crystal; symmetry; theory; result
SrMg2SnSi; No. 107; DFT-PBEsol; "volume of the unit cell 247.5 Å³; number of atoms in the cell 10; volume per atom 24.75 Å³"
Sn2SiGeO8; No. 71; DFT (LDA); volume of the unit cell (24 atoms) 241.8 Å³
YTi2Al6; P6/mmm; DFT-r2SCAN; volume of the unit cell (Z = 1) 157.6 Å³
CdGa5P4; No. 160; DFT (LDA); volume of the unit cell (hexagonal axes, Z = 3) 620.9 Å³
SrPtAl3; No. 107; DFT-r2SCAN; "volume of the unit cell 207.5 Å³; number of atoms in the cell 10"
Cs2GdAgCl6; No. 225; PET-OMat-S (machine-learned potential); volume of the unit cell (Z = 4) 1295 Å³
Hf2IrGe; No. 31; DFT-r2SCAN; volume of the unit cell (16 atoms) 294.6 Å³
SnMg2S3; No. 156; DFT-PBEsol; "volume of the unit cell 152.4 Å³; number of atoms in the cell 6; volume per atom 25.40 Å³"